Simulation summary

defect chalcopyrite Ga2MnS4 was studied in r2SCAN+rVV10, where its density equals 3.57 g/cm³, its energy above competing phases equals -16 meV/atom and its cohesive energy equals 4.04 eV/atom. As measured, Ga2MnS4 (α, C2/c) has a density of 3.6 g/cm³ (X-ray density).
Within r2SCAN+rVV10, rhombohedral AlGeTe3 (#148) is found to have a density of 5.43 g/cm³, an energy above competing phases of -6 meV/atom and a cohesive energy of 3.36 eV/atom.
Within r2SCAN, triclinic W3TaTi22Sc7N33 (#1) is found to have a density of 6.38 g/cm³, a cohesive energy of 6.68 eV/atom and a states at Fermi level of 0.32 per eV per atom.
Within r2SCAN, tetragonal Al4As3Sb (#115) is found to have a density of 3.862 g/cm³, a mean distance to the nearest neighbour of 2.496 Å, a lattice constant a of 4.105 Å, a lattice constant c of 11.60 Å and a mean distance from the Al site to its 4 nearest neighbours of 2.514 Å.
trigonal GaNi3Mn2 (#164) was studied in r2SCAN, where its density equals 8.21 g/cm³, its energy above competing phases equals 170 meV/atom, its cohesive energy equals 4.06 eV/atom and its states at Fermi level equals 0.39 per eV per atom.
monoclinic ZrScSrN3 (#13) was studied in r2SCAN, where its density equals 5.48 g/cm³, its energy above competing phases equals 29 meV/atom and its cohesive energy equals 6.05 eV/atom.
tetragonal InGaSrS4 (#125) was studied in r2SCAN, where its density equals 3.821 g/cm³, its mean distance to the nearest neighbour equals 2.474 Å, its lattice constant a equals 7.488 Å, its lattice constant c equals 6.206 Å and its mean distance from the In site to its 4 nearest neighbours equals 2.445 Å.
Within r2SCAN+rVV10, orthorhombic CaBa2P2 (#63) is found to have a density of 3.79 g/cm³, an energy above competing phases of 31 meV/atom and a cohesive energy of 4.03 eV/atom.
Within r2SCAN+rVV10, melt-quenched amorphous tantalum zirconium yttrium scandium oxide (Zr/(Ta+Zr+Y+Sc) = 0.28, Y/(Ta+Zr+Y+Sc) = 0.2, Sc/(Ta+Zr+Y+Sc) = 0.16) (remark: a learned potential made the glass) is found to have a density of 6.36 g/cm³.
hexagonal NbCuTe2 (#186) was studied in r2SCAN, where its density equals 7.35 g/cm³, its energy above competing phases equals 99 meV/atom, its cohesive energy equals 4.04 eV/atom and its states at Fermi level equals 0.04 per eV per atom.
Within r2SCAN, triclinic Ti8RhGa7O28 (#1) is found to have a density of 4.36 g/cm³, an energy above competing phases of 116 meV/atom and a cohesive energy of 5.81 eV/atom.
zinc-blende InAs (F-43m) was studied in r2SCAN, where its density equals 5.53 g/cm³, its energy above competing phases equals -309 meV/atom and its cohesive energy equals 3.02 eV/atom. Experimentally, it has a density of 5.66 g/cm³ (300 K) and a cohesive energy of 549 kJ/mol (zinc blende).
Within r2SCAN+rVV10, melt-quenched amorphous germanium lanthanum niobium oxide (La/(Ge+La+Nb) = 0.31, Nb/(Ge+La+Nb) = 0.31) (remark: a learned potential made the glass) is found to have a density of 4.886 g/cm³, a Young's modulus of 64.250 GPa, a mean coordination of the cations of 5.552, a mean bond length of 2.116 Å and a formation energy of -2.732 eV/atom.
Within r2SCAN+rVV10, ErTl7 (Fm-3m) is found to have a density of 12.21 g/cm³, an energy above competing phases of 30 meV/atom and a states at Fermi level of 0.44 per eV per atom.
Within HSE06, orthorhombic Zn2MgTe3 (#36) is found to have a density of 4.867 g/cm³, a mean distance to the nearest neighbour of 2.686 Å, a lattice constant a of 13.26 Å, a lattice constant b of 7.654 Å, a lattice constant c of 7.232 Å and a mean distance from the Zn site to its 4 nearest neighbours of 2.667 Å.
Within r2SCAN, orthorhombic ZnAu2SrGe (#44) is found to have a density of 9.57 g/cm³.
Within r2SCAN, rhombohedral AgY4Se3 (#166) is found to have a density of 5.91 g/cm³, an energy above competing phases of 35 meV/atom, a cohesive energy of 4.93 eV/atom and a states at Fermi level of 0.42 per eV per atom.
Within r2SCAN+rVV10, triclinic Au8FeCs8I16Br7 (#1) is found to have a density of 5.72 g/cm³, an energy above competing phases of 84 meV/atom, a cohesive energy of 2.72 eV/atom and a states at Fermi level of 0.12 per eV per atom.
amorphous Sb40Se37Te23 was studied in r2SCAN+rVV10 (remark: a learned potential made the glass), where its density equals 5.455 g/cm³, its Young's modulus equals 20.365 GPa, its mean coordination equals 2.607, its mean bond length equals 2.745 Å and its formation energy equals -0.113 eV/atom.
melt-quenched amorphous Sb–Se–S (58 at.% Sb, 27 at.% Se and 15 at.% S) was studied in r2SCAN+rVV10 (remark: a learned potential made the glass), where its density equals 5.346 g/cm³, its Young's modulus equals 24.575 GPa, its mean coordination equals 2.713, its mean bond length equals 2.713 Å and its formation energy equals -0.079 eV/atom.
La2VTe4 (Pnma) was studied in r2SCAN+rVV10, where its density equals 6.41 g/cm³, its energy above competing phases equals 69 meV/atom and its cohesive energy equals 4.80 eV/atom.
rhombohedral InNaS2 (#166) was studied in r2SCAN, where its density equals 4.01 g/cm³, its energy above competing phases equals -72 meV/atom and its cohesive energy equals 3.45 eV/atom.
Within r2SCAN+rVV10, melt-quenched amorphous Si–As–Sb–Se (25 at.% Si, 7 at.% As, 10 at.% Sb and 58 at.% Se) (remark: a learned potential made the glass) is found to have a density of 3.80 g/cm³.
Within r2SCAN+rVV10, trigonal HgSb2 (#164) is found to have a density of 8.61 g/cm³, an energy above competing phases of 41 meV/atom, a cohesive energy of 2.07 eV/atom and a states at Fermi level of 0.32 per eV per atom.
orthorhombic TiLaO2N (#24) was studied in r2SCAN, where its density equals 6.29 g/cm³, its energy above competing phases equals -17 meV/atom and its cohesive energy equals 6.81 eV/atom.
Within r2SCAN+U, orthorhombic TaFeBa4O8 (#65) is found to have a density of 6.85 g/cm³ and an energy above competing phases of -36 meV/atom.
Within r2SCAN, tetragonal GaFe7 (#139) is found to have a density of 8.05 g/cm³.
Within r2SCAN+rVV10, stillwellite-type BaBPO5 is found to have a density of 4.24 g/cm³, an energy above competing phases of -26 meV/atom and a cohesive energy of 6.22 eV/atom.
Within r2SCAN, trigonal Co2VW2Si4 (#156) is found to have a density of 8.310 g/cm³, a mean distance to the nearest neighbour of 2.358 Å, a lattice constant a of 3.954 Å, a lattice constant c of 9.574 Å and a mean distance from the V site to its 8 nearest neighbours of 2.443 Å.
rhombohedral AuSr2As (#160) was studied in r2SCAN (remark: doubtful: two programs disagree under PBEsol), where its density equals 5.588 g/cm³.
orthorhombic PdGeAs2 (#19) was studied in r2SCAN+rVV10, where its density equals 7.24 g/cm³, its energy above competing phases equals 17 meV/atom, its cohesive energy equals 3.91 eV/atom and its states at Fermi level equals 0.06 per eV per atom.
Within r2SCAN, orthorhombic AgF2 is found to have a density of 5.79 g/cm³, an energy above competing phases of -67 meV/atom and a cohesive energy of 2.85 eV/atom. Measurements on it find a density of 5.942 g/cm³ (orthorhombic).